First-principles data

compound & symmetry & functional & remark & result \\
\hline
Er3Pd2CuIn3 intermetallic & #189 & r2SCAN+rVV10 & - & unit cell volume 184.0 Å³; number of atoms in the cell 9 \\
LiAg3 intermetallic & #221 & GGA-PBEsol & - & cell volume 63.94 Å³; number of formula units Z 1 \\
Fe6SiP2 & P-62m & r2SCAN meta-GGA & - & volume of the conventional unit cell 102.5 Å³; number of atoms in the cell 9; volume per atom 11.39 Å³ \\
vanadium chromium silicide V2Cr3Si & #129 & r2SCAN meta-GGA & - & unit cell volume (Z = 2) 152.2 Å³ \\
Mg2Zn intermetallic & #58 & r2SCAN meta-GGA & - & unit cell volume (Z = 2) 116.2 Å³ \\
Sc2Ba2CAs2 & #187 & GGA-PBEsol & - & unit cell volume (7 atoms) 185.5 Å³ \\
KBH4 & #216 & r2SCAN meta-GGA & - & cell volume 334.3 Å³; number of formula units Z 4; volume per atom 13.93 Å³ \\
samarium cobalt phosphide SmCo2P2 & #62 & r2SCAN meta-GGA & - & conventional cell volume 301.0 Å³; number of formula units Z 4 \\
Ca2CoPt3 intermetallic & #166 & HSE06 hybrid DFT & not the ground state & unit cell volume (hexagonal axes, 18 atoms) 329.7 Å³; volume per atom 18.32 Å³ \\
inverse spinel TiFe2O4 & #74 & HSE06 hybrid DFT & - & cell volume V 310.0 Å³; number of formula units Z 4 \\
MoPd intermetallic & #51 & HISS & - & unit cell volume 58.72 Å³; number of formula units Z 2; volume per atom 14.68 Å³ \\
MgLaGa intermetallic & #189 & SevenNet-0 (machine-learned potential) & - & unit cell volume 230.1 Å³; number of atoms in the cell 9; volume per atom 25.56 Å³ \\
copper indium aluminum oxide Cu2InAlO4 & #12 & PBE+U & - & unit cell volume 198.6 Å³; number of formula units Z 2 \\
ferroelectric NaNO2 & - & PET-OMat-S+D3(BJ) (machine-learned potential) & - & volume of the unit cell (8 atoms) 105.4 Å³; volume per atom 13.18 Å³ \\
magnesium scandium boride MgSc2B6 & #191 & GGA-PBEsol & - & cell volume (Z = 1) 87.37 Å³; volume per atom 9.708 Å³ \\
Ag2Cr2GeS6 & C2/m & r2SCAN meta-GGA & - & unit-cell volume 455.8 Å³; number of formula units Z 2 \\